Simulation summary

Calculations on CuTaS3 (Pnma, No. 62) with r²SCAN yield a ΔE_f of -0.92 eV/atom.